Calculations on Ba2Zn7Ge (P-4m2, no. 115) with DFT-PBEsol yield a cell volume (Z = 1) of 210.9 Å³.
With DFT-PBEsol, we obtain for VSiC2 (P6_3mc, no. 186) a cell volume (8 atoms) of 86.85 Å³.
With MACE-MPA-0 (machine-learned potential), we obtain for titanium monoxide (P-6m2, no. 187) a cell volume V of 19.27 Å³, a number of formula units Z of 1 and a volume per atom of 9.635 Å³.
Calculations on LuAP (Pnma, no. 62) with DFT-PBEsol yield a unit cell volume (20 atoms) of 198.0 Å³.
With DFT-r2SCAN, we obtain for AuZrPO5 (C2/c) a cell volume V (Z = 4) of 444.5 Å³ and a volume per atom of 13.89 Å³.
Calculations on Fe3Cu (Pm-3m, no. 221) with DFT-PBEsol yield a cell volume V of 43.47 Å³ and a number of atoms in the cell of 4.
Calculations on tungsten dioxide (P6_3/mmc, no. 194) with DFT-r2SCAN yield a cell volume (6 atoms) of 71.76 Å³.
Calculations on Ru4Ir5 (I4/mmm) with r2SCAN+rVV10 yield a volume of the unit cell (Z = 2) of 247.9 Å³ and a volume per atom of 13.77 Å³.
With DFT (LDA), we obtain for copper indium diselenide (P3m1, no. 156) a conventional cell volume of 94.35 Å³ and a number of atoms in the cell of 4.
Calculations on ruthenium (Fm-3m, no. 225) with DFT-PBEsol yield a unit cell volume of 54.20 Å³ and a number of atoms in the cell of 4.
Calculations on Rb2Cu2HfS4 (C222, no. 21) with PET-MAD-S 1.6 (machine-learned potential) yield a unit cell volume (18 atoms) of 435.9 Å³.
With PET-MAD-S 1.6 (machine-learned potential), we obtain for V2Al (I4/mmm, no. 139) a cell volume (6 atoms) of 84.41 Å³ and a volume per atom of 14.07 Å³.